Computed values

At the r2SCAN+U+rVV10 level, Cs3Cr2Cl9 [P6_3/mmc, #194] shows a vibrational entropy (50 K) of 87 J/(mol K), a vibrational entropy (100 K) of 211 J/(mol K), a vibrational entropy (200 K) of 399 J/(mol K), a vibrational entropy (298 K) of 526 J/(mol K), a vibrational entropy (600 K) of 762 J/(mol K) and a vibrational entropy (1000 K) of 938 J/(mol K).
At the r2SCAN+rVV10 level, Cu2Ga2Te3S [C2] shows a vibrational entropy (50 K) of 43.2 J/(mol K), a vibrational entropy (100 K) of 115.2 J/(mol K), a vibrational entropy (200 K) of 224.8 J/(mol K), a vibrational entropy (298 K) of 298.4 J/(mol K), a vibrational entropy (600 K) of 433.6 J/(mol K) and a vibrational entropy (1000 K) of 534.4 J/(mol K).